{"compound": "cubic MgS2", "space_group": "Pa-3", "method": "DFT (r2SCAN)", "frequency of the strongest IR mode [1/cm]": 291, "intensity of the strongest IR band [km/mol]": 444, "IR intensity summed over all modes [km/mol]": 877, "max. polar LO freq. [1/cm]": 360}
{"compound": "glassy Si0.51Al0.37B0.12O1.28N0.32", "method": "r2SCAN+rVV10", "remark": "a learned potential made the glass", "mass density [g/cc]": 2.650, "elastic modulus (E) [GPa]": 116.689, "mean coordination of the cations": 3.983, "mean bond length [Å]": 1.694, "energy of formation [eV per atom]": -2.554}
{"compound": "orthorhombic Ta3Al5", "space_group": "Cmmm", "method": "DFT (r2SCAN)", "bare intraband plasma frequency ħω_p [eV]": 4.47, "lowest principal unscreened plasma frequency [eV]": 4.20, "lowest plasmon excitation energy [eV]": 18.98, "−Re(ε)/Im(ε) at a wavelength of 633 nm": 0.10, "solar absorptance α_s (opaque) [%]": 39, "visible light transmittance of a 10 nm film [%]": 24}
{"compound": "triclinic C12H18ClIrO", "space_group": "P-1", "method": "r2SCAN+rVV10", "binding energy per atom relative to free atoms (SOC included) [eV per atom]": 4.59}
{"compound": "Zn(NH2)F", "space_group": "I4mm", "method": "DFT (r2SCAN)", "V/N [Å³/atom]": 11.6}
{"compound": "trigonal YAgAu2Zn2", "space_group": "P-3m1", "method": "DFT (r2SCAN)", "Y 4d partial density of states at the Fermi level per eV per Y atom": 0.80, "Ag 4d partial density of states at the Fermi level per eV per Ag atom": 0.042, "Au 5d partial density of states at the Fermi level per eV per Au atom": 0.064, "Zn 3d partial density of states at the Fermi level per eV per Zn atom": 0.006}
{"compound": "stannite Cu2HgGeS4", "space_group": "I-42m", "system": "N on S's site, in the growth that favours it most", "method": "r2SCAN with HSE06 band edges", "E_form (E_F at midgap) [eV]": 2.90}
{"compound": "tetragonal CaAu2Br8", "space_group": "I422", "method": "r2SCAN+rVV10", "effective mass of electrons [m_e]": 0.50}
{"compound": "tetragonal Fe3Co4Al", "space_group": "P4/mmm", "method": "DFT (r2SCAN)", "magnitude of e²qQ/h at the Al site [MHz]": 0.205, "highest ν_NQR(Al) [MHz]": 0.062}
{"compound": "K2CuSb", "space_group": "Cmcm", "method": "hybrid DFT (HSE06)", "magnetic moment [μB per atom]": 0.00}
{"compound": "LaMgAg2Al2", "space_group": "P-3m1", "method": "DFT (r2SCAN)", "wavelength at the reflectance minimum [nm]": 630, "reflectance at the dip [%]": 47}
{"compound": "orthorhombic Ca2Ga3", "space_group": "Immm", "method": "DFT (PBEsol)", "DOS within ~0.2 eV of E_F [states/eV per atom]": 0.573, "polycrystalline shear modulus in the Voigt-Reuss-Hill approximation [GPa]": 28.20, "VRH Young's modulus [GPa]": 70.66, "isotropically averaged Drude plasma energy [eV]": 5.232, "product of resistivity and electron mean free path, averaged over directions [10⁻¹⁶ Ω m²]": 13.72, "Poisson's ratio (Hill)": 0.253}
{"compound": "tetragonal HfWGeSi3", "space_group": "P4mm", "method": "WC", "formation enthalpy [eV per atom]": -0.32}
{"compound": "rhombohedral TlSbTeSe", "space_group": "R3m", "method": "r2SCAN+rVV10", "phonon band center [1/cm]": 79, "Debye temperature Θ_D based on the mean phonon frequency ⟨ω⟩ [K]": 151, "maximum phonon gap width Δω_max [1/cm]": 0, "zero-point energy [meV per atom]": 14.7, "constant-volume specific heat capacity at 298 K [J/(g K)]": 0.185}
{"compound": "tetragonal Mg5CuAg4", "space_group": "P4/mmm", "method": "DFT (r2SCAN)", "DOS(E_F) [per eV per atom]": 0.27}
{"compound": "MnSnO4", "space_group": "I-4m2", "method": "r2SCAN+U", "phonon band center [1/cm]": 385, "Debye temperature Θ_D based on the mean phonon frequency ⟨ω⟩ [K]": 739, "zero-point energy [meV per atom]": 71.7, "constant-volume specific heat capacity at 298 K [J/(g K)]": 0.465}
{"compound": "CdInGaSe2Te2", "space_group": "C2", "method": "DFT (r2SCAN)", "static k value": 10.8}
{"compound": "orthorhombic Cs2CuCl4", "space_group": "Pnma", "method": "r2SCAN+rVV10", "E above hull [meV per atom]": 14, "crystal binding energy relative to isolated atoms [eV per atom]": 3.28, "ρ [g/cc]": 3.54}
{"compound": "orthorhombic MgGa2SnN4", "space_group": "Pmm2", "method": "PET-MAD-S 1.6 (machine-learned potential)", "lowest Γ-point phonon frequency excluding acoustic modes (imaginary reported as negative) [1/cm]": 134.2, "average lattice thermal conductivity at room temperature [W/m·K]": 48.86, "orientation-averaged phonon thermal conductivity at room temperature for isotopically pure material [W/m·K]": 53.17}
{"compound": "orthorhombic Nb4C3N", "space_group": "Fmm2", "method": "MACE-MPA-0 (machine-learned potential)", "polycrystalline shear modulus in the Voigt-Reuss-Hill approximation [GPa]": 84.71, "VRH Young's modulus [GPa]": 233.3, "maximum zone-centre phonon frequency ω_max of the modelled cell [1/cm]": 500.2, "mixing energy relative to NbN and NbC in the P-6m2 structure [meV per atom]": 31.81, "Poisson's ratio (Hill)": 0.377, "polycrystalline longitudinal elastic wave velocity v_l [km s⁻¹]": 7.527}
{"compound": "tetragonal TaZnAl2", "space_group": "I-4m2", "system": "with the lattice vectors of WZnAl2", "method": "r2SCAN+rVV10", "DOS within ~0.2 eV of E_F [states/eV per atom]": 0.319, "mean carrier speed at the Fermi energy [10⁵ m/s]": 5.861}
{"compound": "triclinic KAu2UI8", "space_group": "P-1", "method": "r2SCAN+rVV10", "zz component of the K electric-field-gradient tensor in its principal axis system [×10²¹ V/m²]": -1.30, "potassium electric field gradient (EFG) asymmetry parameter": 0.74, "magnitude of e²qQ/h at the K site [MHz]": 1.89, "highest ν_NQR(K) [MHz]": 1.03}
{"compound": "PdP2S6", "space_group": "C2", "method": "r2SCAN+rVV10", "remark": "without LO-TO splitting", "ω_max(Γ) [1/cm]": 588}
{"compound": "cubic ZrO", "space_group": "Fm-3m", "system": "with the lattice vectors of ZrC", "method": "DFT-LDA", "DOS within ~0.2 eV of E_F [states/eV per atom]": 0.554, "mean carrier speed at the Fermi energy [10⁵ m/s]": 6.886}